LaScNi2Si2 (P-3m1, #164) | r2SCAN | Δ_SC 0.037 meV | London penetration depth λ_L 61 nm | coherence length 2000 nm | phonon-enhanced Sommerfeld coefficient 8.0 mJ/(K² mol of formula units) | N_↑(E_F) + N_↓(E_F) 0.41 per eV per atom | ω_p 3.8 eV
Zr2IrSi2 (P4/mbm, #127) | r2SCAN | Δ_SC 0.018 meV | London penetration depth λ_L 100 nm | coherence length 2300 nm | phonon-enhanced Sommerfeld coefficient 7.4 mJ/(K² mol of formula units) | N_↑(E_F) + N_↓(E_F) 0.46 per eV per atom | ω_p 2.3 eV
Y2Pd4P3 (I-4m2, #119) | r2SCAN | Δ_SC 0.14 meV | relative spread of SC gap values 100 % | London penetration depth λ_L 85 nm | coherence length 460 nm | phonon-enhanced Sommerfeld coefficient 7.7 mJ/(K² mol of formula units) | N_↑(E_F) + N_↓(E_F) 0.23 per eV per atom
Sc2Ni2Sn (P4/mbm, #127) | PBEsol+SOC | Δ_SC 0.045 meV | London penetration depth λ_L 55 nm | coherence length 1300 nm | phonon-enhanced Sommerfeld coefficient 12 mJ/(K² mol of formula units) | N_↑(E_F) + N_↓(E_F) 0.73 per eV per atom | ω_p 4.3 eV
BaSr2Ga2Ge2 (Immm) | r2SCAN | Δ_SC 0.046 meV | London penetration depth λ_L 100 nm | coherence length 1500 nm | phonon-enhanced Sommerfeld coefficient 6.3 mJ/(K² mol of formula units) | N_↑(E_F) + N_↓(E_F) 0.27 per eV per atom | ω_p 2.3 eV
Nb2Te (P4/nmm) | r2SCAN | Δ_SC 1.6 meV | relative spread of SC gap values 53 % | London penetration depth λ_L 120 nm | coherence length 14 nm | phonon-enhanced Sommerfeld coefficient 14 mJ/(K² mol of formula units) | N_↑(E_F) + N_↓(E_F) 0.93 per eV per atom
HfTi3N4 (Pm-3m) | r2SCAN | Δ_SC 2.2 meV | relative spread of SC gap values 34 % | London penetration depth λ_L 35 nm | coherence length 37 nm | phonon-enhanced Sommerfeld coefficient 15 mJ/(K² mol of formula units) | N_↑(E_F) + N_↓(E_F) 0.42 per eV per atom
ZrNb3C4 (R-3m, #166) | r2SCAN | Δ_SC 2.2 meV | relative spread of SC gap values 31 % | London penetration depth λ_L 49 nm | coherence length 32 nm | phonon-enhanced Sommerfeld coefficient 12 mJ/(K² mol of formula units) | N_↑(E_F) + N_↓(E_F) 0.33 per eV per atom